Simulation summary

Q: What does r2SCAN give for La3Cu4In7 [#12]?
A: The In 5s PDOS per atom integrated over occupied states is 1.1, the centroid of the occupied In 5s PDOS (E_F = 0) is -5.59 eV, the In 5p PDOS per atom integrated over occupied states is 2.2 and the centroid of the occupied In 5p PDOS (E_F = 0) is -2.56 eV.

Task: estimate the r2SCAN result for Nb3Sb [Pm-3n].
Answer: electronic density of states N(E_F) with SO coupling 0.33 per eV per atom

Q: What does r²SCAN+rVV10 and HSE06 give for AgAu2F12 [#2]?
A: The frequency of the strongest IR mode is 631 cm⁻¹, the maximum IR mode intensity is 463 km/mol, the total IR intensity is 2086 km/mol and the highest infrared-active longitudinal optical mode frequency is 679 cm⁻¹.

Q: What does HSE06 give for Pb2Sn6Se7S [#8]?
A: The unit-cell edge length a is 12.87 Å, the length of lattice vector b is 8.483 Å, the lattice constant c is 8.721 Å, the density is 6.399 g/cc, the mean NN distance is 2.711 Å and the β angle of the conventional unit cell is 111.1 °.

Task: estimate the r2SCAN result for K3VO(CO3)(O2)2 [#8].
Answer: convex hull distance ΔE_hull 56 meV/atom, E_coh per atom 4.70 eV atom⁻¹ and density 2.66 g/cc

Q: What does r2SCAN give for PdPtGe2 [Pmc21]?
A: The electronic density of states N(E_F) with SO coupling is 0.26 per eV per atom.

Task: estimate the r2SCAN result for BaCaZnAs2 [Cmc21].
Answer: n (E ∥ a) 3.120, n (E ∥ b) 3.107 and refractive index for light polarized along the c axis 3.078

Task: estimate the r²SCAN+rVV10 result for C19H16N2 [#2].
Answer: convex hull distance ΔE_hull 135 meV/atom, E_coh per atom 5.26 eV atom⁻¹ and density 1.35 g/cc

Q: What does r2SCAN give for the Mg_Cd defect (site 5 of 6) in Cd6SSe2Te3 [#8] (1 of 18 replaced)?
A: The unit-cell edge length a is 16.47 Å, the length of lattice vector b is 4.452 Å, the lattice constant c is 10.58 Å, the mean dopant–neighbour distance over the 4 closest atoms is 2.590 Å and the ΔV_atom/V_atom is -0.497 %.

Q: What does HSE06 give for HfZr2Ti2O10 [R3m]?
A: The calculated lowest direct bandgap is 3.327 eV.

Task: estimate the HSE06+SOC result for conduction electrons in LiBa2Si3 [#70].
Answer: Seebeck coefficient at 300 K and a carrier concentration of 1e+18 cm⁻³ -564 μV/K, Seebeck coefficient at 300 K and a carrier concentration of 1e+19 cm⁻³ -374 μV/K, Seebeck coefficient at 300 K and a carrier concentration of 1e+20 cm⁻³ -190 μV/K and Seebeck coefficient at 300 K and a carrier concentration of 1e+21 cm⁻³ -55 μV/K

Q: What does r2SCAN give for C10H20I2Si2 [#2]?
A: The band gap E_g neglecting spin-orbit coupling (r2SCAN) is 2.70 eV.